First-principles data

We ran r²SCAN+U+rVV10 on Tl2CuI2F2 (P-1) and found that its distance between the nearest copper and fluorine atoms is 1.87 angstrom, its distance between the nearest thallium and fluorine atoms is 2.67 angstrom and its distance between the nearest copper and iodine atoms is 2.72 angstrom. We ran r²SCAN+rVV10 on La₃Te₅ (P6₃/mcm) and found that its nearest-neighbour Te–Te distance is 3.21 angstrom and its distance between the nearest lanthanum and tellurium atoms is 3.23 angstrom. We ran r2SCAN on gold and found that its nearest-neighbour Au–Au distance is 2.92 angstrom. We ran r2SCAN on Rh₂GaSi (P4/mmm) and found that its distance between the nearest rhodium and silicon atoms is 2.48 angstrom and its distance between the nearest rhodium and gallium atoms is 2.72 angstrom. When ErPd₂Si (Pnma) is calculated with r2SCAN, the distance between the nearest palladium and silicon atoms is 2.46 angstrom and the distance between the nearest erbium and silicon atoms is 2.94 angstrom. We ran r2SCAN on Y₂Rh₃Ga₅ (Ibam) and found that its distance between the nearest rhodium and gallium atoms is 2.44 angstrom and its distance between the nearest yttrium and gallium atoms is 3.05 angstrom. When LaAu4Cd2 (I4/mmm) is calculated with r2SCAN, the nearest-neighbour Cd–Cd distance is 2.80 angstrom, the nearest-neighbour Au–Au distance is 2.81 angstrom and the distance between the nearest lanthanum and gold atoms is 3.12 angstrom. When TlH₃F₄ (R3̄c) is calculated with r2SCAN, the distance between the nearest hydrogen and fluorine atoms is 0.98 angstrom and the distance between the nearest thallium and fluorine atoms is 2.85 angstrom.